DFT results

Compound, Symmetry, Case, experimental value, Functional, Result
AuCd-type MoPt, -, +1.5% (010) biaxial strain, -, MEAM (force field), strain-induced change in total energy 9.711 meV atom⁻¹; avg. in-plane stress (+ = tension) 6.550 GPa
SrMg5Sn3, Cmcm, -, -, r²SCAN, ρ 3.84 g/cm3; energy above the convex hull of competing phases 52 meV atom⁻¹; atomization energy per atom 2.58 eV atom⁻¹; DOS(EF) 0.08 per eV per atom
Rb4Na15LiO10, C2, -, -, r²SCAN, ρ 3.12 g/cm3; energy above the convex hull of competing phases 23 meV atom⁻¹; atomization energy per atom 2.94 eV atom⁻¹
Si6CGe5, Pmm2, "neutral C vacancy, pure-element reservoirs, 48-atom supercell", -, PET-OMAD-S (machine-learned potential), energy of formation 0.40 eV
HfSiTe, P4/nmm, -, -, rev-vdW-DF2, net spin moment 0.00 μB/atom
Th2SnTe, Fm-3m, -, -, r2SCAN+rVV10, formation enthalpy -0.87 eV atom⁻¹
ordered Zr0.5Ti0.5Si2, Pmmn, -, -, r²SCAN, a 3.606 Å; cell length b 3.615 Å; lattice parameter c 14.25 Å; ρ 4.494 g/cm3; mean nearest-neighbour distance 2.530 Å; minimum first-shell coordination distance d_min of Si 2.380 Å
Cd3ZnS2Se2(010), Cm, 6.3 Å thick film, -, LDA, computed direct band gap 1.562 eV
CsAuUNTe, P4/nmm, -, -, r²SCAN, ρ 8.77 g/cm3; energy above the convex hull of competing phases 48 meV atom⁻¹; atomization energy per atom 4.49 eV atom⁻¹; DOS(EF) 0.36 per eV per atom
"SnSe, doped with 10^17.5 cm⁻³ Li, grown at 700 °C with anion share 1", -, -, -, VASP (PBEsol with hybrid band edges), log10 p (cm^-3) 19.75; log₁₀ of the concentration of compensating charges in cm⁻³ 15.94; dopant chemical potential relative to saturation -0.650 eV
WMnP, Pnma, -, -, r²SCAN, largest site-resolved magnetic moment 3.60 μ_B; magnetisation μ0M 0.00 T; absolute spin polarisation at the Fermi level 0.0 %; energy of the lowest non-ferromagnetic order relative to the ferromagnetic state -57 meV per magnetic atom
cubic Laves phase LuCo2(111), Fd-3m, another cut of the same face, -, r²SCAN, surface energy 1.79 J m-2
LiPtAl2, Fm-3m, -, -, PBEsol, density of states N(E) averaged over approximately EF ± 0.2 eV 0.240 states/eV per atom; ⟨vF⟩ 10.01 10⁵ m/s; Voigt–Reuss–Hill shear modulus 68.64 GPa; E_VRH 176.0 GPa; C11 178.0 GPa; C12 112.6 GPa
ZrPtS4, -, "nanosheet, -1% in-plane uniaxial strain perpendicular to the shortest lattice vector", -, HSE06@PBE, computed direct band gap 1.952 eV
InAl2N3, I-4m2, -3% biaxial strain in the (001) plane, -, HSE06@PBE, computed direct band gap 2.954 eV
GeAs2Te2, P21/m, -, -, r²SCAN, V/N 27.9 Å3/atom
Sr2ZnO2I2, Cmce, -, -, HSE06, computed VBM–CBM gap 3.60 eV
CaAl2ThO6, Pmn21, -, -, r²SCAN, r2SCAN high-frequency relative permittivity 4.05
HfMoCO, P3m1, -, -, r²SCAN, phonon-limited basal-plane resistivity at 300 K 52.20 μΩ-cm; 300 K lattice-scattering resistivity along c 1128 μΩ-cm; 300 K electron mean free path 4.292 nm
CaRh2As2, I4/mmm, -, -, r²SCAN, V/N 17.9 Å3/atom
TlNbWO6, Ima2, "gap: HSE06, wavelength: 589, thickness: 500", -, r²SCAN, computed EP at the smallest direct gap 0.14 eV
CdTe, -, -0.5% (110) biaxial strain, "unstrained CdTe (zincblende, F-43m): band gap 1.56 eV (300 K)", AM05+SOC, computed VBM–CBM gap 0.41 eV
ordered Sb2Te1.5Se1.5, R3m, -, -, r2SCAN+rVV10, net spin moment 0.00 μB/atom
CoNi3Si4, Pm, 8 GPa, -, PBE, computed VBM–CBM gap 0.00 eV